{"formula": "SnSiO4", "sg": "Pc, no. 7", "case": "ε_biax = +4.5% in the (001) plane, all other strains zero", "xc": "r2SCAN meta-GGA", "mean in-plane stress σ∥ (positive = tensile) [GPa]": 1.494}
{"formula": "stannite Cu2CoSiS4", "case": "(001)-plane biaxial strain: +1.6%", "xc": "GGA-PBEsol", "remark": "doubtful", "mean in-plane stress σ∥ (positive = tensile) [GPa]": 1.790}
{"formula": "wurtzite gallium mononitride", "case": "(11-20)-plane biaxial strain: +0.8%", "xc": "GGA-PBEsol", "remark": "doubtful", "mean in-plane stress σ∥ (positive = tensile) [GPa]": 2.821}